Calculated properties

amorphous Si0.75Al0.25O1.738N0.091; r²SCAN+rVV10 (remark: a learned potential made the glass); volumetric mass density 2.412 g/cm3; modulus of elasticity 80.224 GPa; average coordination number of the cations 4.005; average nearest-neighbor bond length 1.661 Å; energy of formation ΔEf -2.865 eV per atom
CsPaAs2 (R-3m); r²SCAN+rVV10; ρ_calc 6.51 g/cm3; decomposition energy (negative if stable) -52 meV atom⁻¹; cohesive energy per atom 4.43 eV per atom
AgCd32Be7Te40 (I-4); r²SCAN+rVV10; ρ_calc 5.77 g/cm3; decomposition energy (negative if stable) 20 meV atom⁻¹; cohesive energy per atom 2.64 eV per atom; Fermi-level density of states 0.18 per eV per atom
Zr12V12BC17 (No. 12), spin polarization neglected; DFT (r2SCAN); ρ_calc 6.08 g/cm3; cohesive energy per atom 6.98 eV per atom; Fermi-level density of states 0.364 per eV per atom